Calculated properties

Crystal	Symmetry	Method	Remark	Result
In3Au5S4	C2/m	MACE-MPA-0 (machine-learned potential)	doubtful: it relaxed to a cell whose proportions differ from the given one's by over 8%	cell volume V (Z = 2) 658.0 Å³
HfSeS	P3m1	r2SCAN+rVV10	-	volume of the unit cell (Z = 1) 71.37 Å³; volume per atom 23.79 Å³
rhombohedral In6Si5	R-3c	DFT-PBEsol	-	cell volume V (hexagonal axes, Z = 6) 1548 Å³
cubic boron nitride	F-43m	RPBE	-	volume of the unit cell (Z = 4) 48.17 Å³
hexagonal hafnium orthosilicate	P63mc	DFT-PBEsol	-	volume of the conventional unit cell (Z = 2) 280.3 Å³
SbPS4	I41	DFT-PBE	-	unit cell volume (Z = 4) 774.2 Å³
cubic NaBa4Sb3O12	Im-3m	DFT (r2SCAN)	-	unit-cell volume (40 atoms) 572.0 Å³
orthorhombic HfZrSi2O8	C222	DFT (r2SCAN)	-	conventional cell volume 271.5 Å³; number of formula units Z 2; volume per atom 11.31 Å³
ScRh4Ga3	R-3m	PET-OMat-S (machine-learned potential)	-	unit cell volume (hexagonal axes) 349.7 Å³; number of atoms in the cell 24; volume per atom 14.57 Å³
cubic Rb2PuBr6	Fm-3m	r2SCAN+U	-	unit cell volume 1326 Å³; number of formula units Z 4; volume per atom 36.84 Å³
orthorhombic Sn2GeSiO8	Pmmm	rigid-ion Morse (force field)	-	conventional cell volume 125.3 Å³; number of formula units Z 1
tetragonal WIr2Ga	P4/mmm	DFT (r2SCAN)	-	conventional cell volume (4 atoms) 57.43 Å³